Computed values

Calculations on Ni₉ZnSb₂ in P4/mmm with r²SCAN yield a calculated band gap with spin-orbit coupling of 0.00 eV. With r²SCAN, we obtain for La₂Co₅Si₄ in Fmmm a mean Bader basin volume (La) of 20.7 Å³, a mean Bader basin volume (Co) of 14.5 Å³ and a mean Bader basin volume (Si) of 14.6 Å³. With Boltzmann equation in r2SCAN, with Al's mass set to 58, we obtain for Al₄CO₄ in Cmc2₁ (temperature: 300, mass of: Al, mass: 58.0) a mean lattice thermal conductivity at 300 K by the Boltzmann equation in r2SCAN, with one element's mass changed of 37.85 W/(m K), a lattice thermal conductivity in its best direction at 300 K by the Boltzmann equation in r2SCAN, with one element's mass changed of 46.84 W/(m K), a lattice thermal conductivity in its worst direction at 300 K by the Boltzmann equation in r2SCAN, with one element's mass changed of 29.28 W/(m K), a ratio of the best direction's lattice thermal conductivity to the worst's at 300 K by the Boltzmann equation in r2SCAN, with one element's mass changed of 1.60, a mean lattice thermal conductivity with one isotope of each element at 300 K by the Boltzmann equation in r2SCAN, with one element's mass changed of 37.88 W/(m K) and a mean width of the phonons, as a share of their frequency, at 300 K by the Boltzmann equation in r2SCAN, with one element's mass changed of 0.50 %. With r²SCAN, we obtain for Nd5Ir3 in P4/ncc a states at Fermi level with spin-orbit coupling of 0.70 per eV per atom. Calculations on In7Sn2Bi3 in P2/m with r2SCAN+rVV10 yield a reflectance (450 nm) of 83 %, a reflectance (550 nm) of 82 %, a reflectance (633 nm) of 82 % and a reflectance (650 nm) of 82 %. With r2SCAN+rVV10 with HSE06 band edges, we obtain for the WB (001)/AgBr (100) interface (remark: this method failed a lab check: a barrier's change between two metals on one substrate) an electron barrier of 0.87 eV and a hole barrier of 1.07 eV. With r²SCAN, we obtain for SnV₄S₈ (1 1 0) in F4̄3m (S (out of VS) termination above half a plane of S, V (out of VS), SnV₂S₄, VS, 2 S, VS and SnV₂S₄) a surface energy of 0.5 J/m2. With r²SCAN, we obtain for Zr₈NS₂ in C2/m a permittivity at 633 nm (ε1) of 0.72 and a permittivity at 633 nm (ε2) of 23. Calculations on Zn on S's site in MgZnS2 in Pmc21 (site 2a at 0 0.17 0.39) with r2SCAN with HSE06 band edges (remark: further charges may be stable) yield a transition level above valence band (+2/+1) of 2.01 eV, a transition level below conduction band (+2/+1) of 1.88 eV, a transition level above valence band (+1/0) of 2.56 eV, a transition level below conduction band (+1/0) of 1.32 eV, a transition level above valence band (0/-1) of 3.36 eV and a transition level below conduction band (0/-1) of 0.53 eV. With r2SCAN+rVV10, we obtain for Y₂AcIn₃Te₆ in C2/m a volume of 35 Å³/atom. With r²SCAN, we obtain for Ho2CrS4 in Pca21 a net moment without 4f moments of 0.00 μB per formula unit. With r²SCAN, we obtain for MoO₂Br₂ in Cc (remark: signs depend on the cell's orientation) a second-harmonic coefficient (d31) of -8.73 pm/V, a second-harmonic coefficient (d11) of 8.01 pm/V, a second-harmonic coefficient (d33) of -5.62 pm/V, a second-harmonic coefficient (d13) of -4.35 pm/V, a second-harmonic coefficient (d32) of 2.47 pm/V and a second-harmonic coefficient (d12) of -0.46 pm/V.